Computed values

Compound & Symmetry & Theory & Result \\
\hline
AgHg3F7 & C2/m & r²SCAN shifted to the HSE06 gap & static refractive index n(0) 1.75; electronic dielectric constant 3.07; 589 nm refractive index 1.81; long-wavelength birefringence 0.065; birefringence at 589 nm 0.077; direct absorption onset at α = 1 μm⁻¹ 2.41 eV \\
K$_2$Cu$_3$PdF$_{12}$ & C2 & r²SCAN shifted to the HSE06 gap & static refractive index n(0) 1.70; electronic dielectric constant 2.89; 589 nm refractive index 1.81; long-wavelength birefringence 0.160; birefringence at 589 nm 0.277; Abbe number 6.2 \\
Cd$_2$PdPuO$_6$ & C2/m & r²SCAN shifted to the HSE06 gap & static refractive index n(0) 2.46; electronic dielectric constant 6.06; 589 nm refractive index 3.10; long-wavelength birefringence 0.267; birefringence at 589 nm 1.062; direct absorption onset at α = 1 μm⁻¹ 2.04 eV \\
WH$_2$Br$_6$ & C2/c & r²SCAN+U+rVV10 shifted to the HSE06 gap & static refractive index n(0) 2.08; electronic dielectric constant 4.31; 589 nm refractive index 2.28; long-wavelength birefringence 0.201; birefringence at 589 nm 0.375; direct absorption onset at α = 1 μm⁻¹ 1.91 eV \\
Rb$_2$LiInF$_6$ & Fm$\bar{3}$m & r²SCAN shifted to the HSE06 gap & static refractive index n(0) 1.48; electronic dielectric constant 2.18; 589 nm refractive index 1.49; Abbe number 95; direct absorption onset at α = 1 μm⁻¹ 8.06 eV; calculated absorption edge offset above E$_g$ 0.22 eV \\
BaSr$_4$Co$_2$N$_4$ & P4/ncc & r²SCAN shifted to the HSE06 gap & static refractive index n(0) 2.58; electronic dielectric constant 6.64; 589 nm refractive index 2.53; long-wavelength birefringence 0.046; birefringence at 589 nm 0.256; direct absorption onset at α = 1 μm⁻¹ 1.39 eV \\
LaZn$_3$P$_3$ & P6$_3$/mmc & r²SCAN shifted to the HSE06 gap & static refractive index n(0) 3.34; electronic dielectric constant 11.2; 589 nm refractive index 4.23; long-wavelength birefringence 0.021; birefringence at 589 nm 0.689; direct absorption onset at α = 1 μm⁻¹ 1.87 eV \\
neodymium oxytungstate & C2/c & r²SCAN shifted to the HSE06 gap & static refractive index n(0) 2.06; electronic dielectric constant 4.24; 589 nm refractive index 2.11; long-wavelength birefringence 0.075; birefringence at 589 nm 0.084; Abbe number 33 \\
Tl3LaTb2Se6 & C2/m & r²SCAN+rVV10 shifted to the HSE06 gap & static refractive index n(0) 2.72; electronic dielectric constant 7.40; 589 nm refractive index 2.98; long-wavelength birefringence 0.061; birefringence at 589 nm 0.083; direct absorption onset at α = 1 μm⁻¹ 2.79 eV \\
Sr2La2MgTi3O12 & P21/c & r²SCAN shifted to the HSE06 gap & static refractive index n(0) 2.19; electronic dielectric constant 4.78; 589 nm refractive index 2.26; long-wavelength birefringence 0.059; birefringence at 589 nm 0.065; Abbe number 22 \\
C$_7$H$_{12}$O$_6$ & P2$_1$ & r²SCAN+rVV10 shifted to the HSE06 gap & static refractive index n(0) 1.59; electronic dielectric constant 2.53; 589 nm refractive index 1.60; long-wavelength birefringence 0.069; birefringence at 589 nm 0.073; Abbe number 71 \\
CsK$_2$NbO$_4$ & I$\bar{4}$2m & r²SCAN shifted to the HSE06 gap & static refractive index n(0) 1.70; electronic dielectric constant 2.88; 589 nm refractive index 1.72; long-wavelength birefringence 0.008; birefringence at 589 nm 0.009; Abbe number 41 \\